At the r2SCANh level, chalcopyrite CuGaS2 in I-42d shows a highest zone-center phonon frequency with LO-TO splitting of 399 cm^-1.
At the r²SCAN level, tetragonal SbYZr in I4/mmm (remark: the magnetic order is undecided) shows a net magnetization of 0.1 μB per atom.
According to r²SCAN, hexagonal BIr2 in P6_3/mmc has an absorption cross section per unit volume of a small sphere in water from 400 to 700 nm of 14 μm²/μm³ and an absorption cross section per unit volume of a small sphere in water from 700 to 1350 nm of 4.8 μm²/μm³.
At the r²SCAN level, V2W in P-3m1 shows a V/N of 14 Å³ per atom.
At the r2SCAN+U level, TlSrUCl6 in P-31c shows a μ_0M_s of 0.11 T.
According to r²SCAN, orthorhombic Al8Cu3NiRu4 in Amm2 (+1% equibiaxial strain in (010), other strain components zero) has a DOS within ~0.4 eV of E_F of 0.323 states/eV per atom, a strain energy of 3.132 meV per atom and a half-trace of the in-plane stress tensor (compression negative) of 3.897 GPa.
According to r²SCAN, cubic FNa in F-43m has an elastic shear modulus of 7 GPa and an elastic modulus of 18 GPa. Experiment gives FNa (Fm-3m) a Young's modulus of 76 GPa. Experiment gives FNa (cubic, Fm-3m) a shear modulus of 31 GPa (polycrystal, 293 K).
At the HSE06 level, triclinic C17H22N2O2 in P1 shows a theoretical energy gap of 4.5 eV.
According to r²SCAN, hexagonal B2K3Nb3O12 in P-62m has an electric field gradient V_zz at K of 1.79 ×10²¹ V/m², a η of the EFG at K of 0.54, a magnitude of the K quadrupole coupling constant of 2.60 MHz, a highest K NQR frequency of 1.36 MHz, an electric field gradient V_zz at Nb of -5.22 ×10²¹ V/m² and a η of the EFG at Nb of 0.14.
At the r2SCAN with spin–orbit coupling level, hexagonal AgF in P6_3/mmc (remark: The undoped crystal's own electrons and holes change the coefficient by 10 μV/K or more up to 10¹⁹ per cm³ at 300 K, up to 10²⁰ at 600 K and up to 10²¹ at 900 K, and the second set's often at heavier doping and lower temperature too. Those values, of which some even have their sign reversed, hang on the gap, and on giving electrons and holes the same relaxation time. r2SCAN usually makes a gap too narrow. HSE06 gives these bands a gap of 1.43 eV) shows an a-axis electrical conductivity per relaxation time σ/τ of the undoped material at 300 K of 0.20 ×10¹⁸ per Ω m s, an a-axis electrical conductivity per relaxation time σ/τ of the undoped material at 600 K of 2.1 ×10¹⁸ per Ω m s, an a-axis electrical conductivity per relaxation time σ/τ of the undoped material at 900 K of 5.5 ×10¹⁸ per Ω m s, a conductivity-to-relaxation-time ratio (undoped, c direction, 300 K) of 0.26 ×10¹⁸ per Ω m s, a conductivity-to-relaxation-time ratio (undoped, c direction, 600 K) of 2.7 ×10¹⁸ per Ω m s and a conductivity-to-relaxation-time ratio (undoped, c direction, 900 K) of 7.0 ×10¹⁸ per Ω m s.
At the r²SCAN level, a self-trapped hole polaron in rhombohedral Na3VO4·3H2O in R3 shows an E_ST of 0.82 eV, a level position above the VBM of 1.87 eV and a structural distortion energy ΔE_dist of 1.05 eV.
According to r2SCAN+U, KFe(HPO3)2 in P63mc has a √⟨u_c²⟩ of K at 298 K of 0.136 angstrom, an rms thermal displacement of K atoms normal to the c axis at 298 K of 0.141 angstrom, a √⟨u_c²⟩ of Fe at 298 K of 0.110 angstrom, an rms thermal displacement of Fe atoms normal to the c axis at 298 K of 0.074 angstrom, a √⟨u_c²⟩ of H at 298 K of 0.122 angstrom and an rms thermal displacement of H atoms normal to the c axis at 298 K of 0.179 angstrom.
At the r²SCAN level, tetragonal CaGa2Ir2 in I4/mmm shows a minimum iridium–gallium bond distance d_min of 2.45 angstrom and a minimum calcium–gallium bond distance d_min of 3.28 angstrom.
At the r²SCAN level, cubic N4Ta2Zn in Fd-3m shows an energy above hull (E_hull) of 30 meV per atom, an energy of cohesion of 6.21 eV per atom, a mass density of 9.66 g/cc and a ΔH_f (incl. SOC) of -0.990 eV per atom.
According to PET-OMat-S (machine-learned potential), orthorhombic Ag2CuZn3 in Cmmm has a Hill shear modulus of 24.26 GPa, a Hill-averaged Young's modulus of 66.88 GPa, a polycrystalline Poisson's ratio ν (Hill average) of 0.379, a polycrystalline longitudinal sound velocity of 3.776 km s⁻¹, a shear sound speed (polycrystalline) of 1.669 km s⁻¹ and a Debye temperature from elastic constants of 226.9 K.
According to r2SCAN+rVV10 shifted to the HSE06 gap, triclinic PS3TeY in P-1 has a theoretical blueshift of the absorption onset from the bandgap of 0.14 eV, an absorption threshold for vertical transitions at α = 10 μm⁻¹ of 2.78 eV, an absorption coefficient at 589 nm from direct transitions of 3.2 per μm and a photovoltaic efficiency limit of a 0.5 μm film from direct optical transitions of 24.5 %.
At the r²SCAN level, CaScGa2 in Amm2 shows a ⟨q_Bader⟩(Ca) of 1.34 e, a ⟨q_Bader⟩(Sc) of 1.47 e and a ⟨q_Bader⟩(Ga) of -1.40 e.
According to r2SCAN+rVV10, triclinic C8H10N4O5 in P-1 has a 2p orbital population per C atom (occupied states) of 2.5, a VBM-referenced center of mass of the occupied C 2p partial DOS of -5.36 eV, a 1s orbital population per H atom (occupied states) of 0.6, a VBM-referenced center of mass of the occupied H 1s partial DOS of -6.48 eV, a 2p orbital population per O atom (occupied states) of 4.6 and a VBM-referenced center of mass of the occupied O 2p partial DOS of -2.83 eV.
According to r²SCAN, orthorhombic Fe5MnTa6 in Immm has a 5d orbital population per Ta atom (occupied states) of 4.0, a centroid of the occupied Ta 5d PDOS (E_F = 0) of -2.82 eV, a 3d orbital population per Mn atom (occupied states) of 6.0, a centroid of the occupied Mn 3d PDOS (E_F = 0) of -1.92 eV, a 3d orbital population per Fe atom (occupied states) of 6.8 and a centroid of the occupied Fe 3d PDOS (E_F = 0) of -2.17 eV.
According to r2SCAN+rVV10 and r2SCAN, rhombohedral P2Se6Si in R3 has a peak center of the strongest Raman line of 210 cm^-1, an area percentage of the strongest Raman peak of 54, a scattering efficiency of the strongest Raman line of 11000 ×10⁻⁹ per cm per sr, a total Raman scattering efficiency of 20000 ×10⁻⁹ per cm per sr and a mean optical dielectric constant of 8.33.
According to r2SCAN+rVV10, ZrS3 in P21/m has an elastic shear modulus of 26 GPa and an elastic modulus of 65 GPa.
According to diffusion Monte Carlo on cohesion (with LDA's fixed nodes), B2O3 in Cmc21 has a DMC cohesive energy of 6.67 eV per atom. As measured, B2O3 (phase not stated) has a cohesive energy of 3145.7 kJ/mol (298.15 K, enthalpy of atomisation at 298 K).
According to r2SCAN+rVV10, triclinic Cs2O2Pb in P-1 has a stiffness coefficient c44 of 8.2 GPa, a stiffness coefficient c55 of 10.7 GPa, a stiffness coefficient c66 of 10.1 GPa, a stiffness coefficient c14 of 0.4 GPa, a stiffness coefficient c15 of 2.0 GPa and a stiffness coefficient c16 of 1.3 GPa.
According to r²SCAN, hexagonal Mg2NiSn in P6_3/mmc has a magnitude of the Ni quadrupole coupling constant of 8.35 MHz, a highest Ni NQR frequency of 4.17 MHz, an electric field gradient V_zz at Sn of 24.7 ×10²¹ V/m² and a η of the EFG at Sn of 0.00.